Calculated properties

[HSE06 hybrid DFT] barium aluminum oxide Ba₃Al₄O₉ (space group P1̄, No. 2), barium self-interstitial (remark: further charges may be stable): transition level above valence band (+2/+1) = 4.70 eV, transition level below conduction band (+2/+1) = 0.72 eV
[r2SCAN meta-GGA] intermetallic Fe₃Co₂Ni (space group P4mm, No. 99), (110)-oriented surface, film thickness 3.5 Å: work function = 4.52 eV
[r²SCAN+rVV10] Ba₃V₂O₈(011̄2) on a SrTiO₃(110) substrate: work of separation = 1.12 J/m², shortest distance across = 2.22 Å, interface dipole = -1.08 eV
[r2SCAN meta-GGA] lutetium manganese germanide LuMn₆Ge₆ (space group P6/mmm, No. 191) (remark: metallic, and in good metals electrons carry most of the heat): bulk over shear modulus = 1.38, longitudinal sound speed = 5.68 km/s, transverse sound speed = 3.45 km/s, mean sound speed = 3.81 km/s, Debye temperature = 467 K, minimum lattice thermal conductivity = 1.2 W/(m K)
[r²SCAN+rVV10 with HSE06 band edges] BaZnOS(010)/orthorhombic perovskite BaTiO₃(100) heterostructure: valence offset (film less substrate) = 0.86 eV, conduction offset (film less substrate) = 0.73 eV
[r2SCAN meta-GGA] intermetallic ScHf₃Ru₄ (space group Pmmm, No. 47): elastic constant (C44) = 139 GPa, elastic constant (C55) = 82.5 GPa, elastic constant (C66) = 81.7 GPa
[r²SCAN+SOC] titanium zirconium bismuth phosphide Ti₃ZrBi₂P₂ (space group P6̄m2, No. 187), pressure: 2.5 GPa: density of states within about 0.4 eV of the Fermi level = 0.485 states/eV per atom
[r2SCAN meta-GGA] lanthanum magnesium cobalt germanide LaMgCo₂Ge₂ (space group P4mm, No. 99): plasma frequency = 3.06 eV, rms Fermi velocity = 3.59 ×10⁵ m/s, resistivity times mean free path = 20.6 ×10⁻¹⁶ Ω m², lowest plasma frequency = 1.98 eV, highest plasma frequency = 3.48 eV, resistivity times mean free path along best axis = 16.6 ×10⁻¹⁶ Ω m²
[r²SCAN+rVV10] MoSi₂(001) on a BaTiF₆(101̄0) substrate (remark: this method failed a lab check: work of separation): work of separation = 0.321 J/m²
[r2SCAN meta-GGA] SrPd(PO4)2 (space group C2/c), at 300 K: lattice thermal conductivity (a) = 2.3 W/(m K), lattice thermal conductivity (b) = 4.3 W/(m K), lattice thermal conductivity (c) = 2.6 W/(m K)
[r2SCAN meta-GGA] titanium niobium indium carbide TiNb₃In₂C₂ (space group P3m1, No. 156): mean interband ε2 from 800 to 2500 nm = 32
[r²SCAN shifted to the HSE06 gap] NbSbO₄ (space group P1̄, No. 2): refractive index at 589 nm (at 49° from c) = 2.28, refractive index at 589 nm (at 41° from c) = 2.32, refractive index at 589 nm (at 31° from a) = 2.40
[r²SCAN+D3(BJ)] HfTiSSe₃ (space group C2/m, No. 12), ultrathin sheet, thickness of 2 layers: cleavage energy = 0.39 J/m²
[r2SCAN meta-GGA] SnSb₄As₃ (space group R3m, No. 160): volume = 27.8 Å³ per atom
[r²SCAN+rVV10] Tl₃SmSb₂Se₆ (space group C2/m, No. 12): electron mass (at 7° from [10−1]) = 0.12 m_e, electron mass (along b) = 0.31 m_e, electron mass (at 13° from [101]) = 0.34 m_e
[optB86b-vdW] Cu₂CdGeSeTe₃ (space group Cm, No. 8), +1.5% (001) biaxial strain, out-of-plane dimension fixed: theoretical band gap = 0.00 eV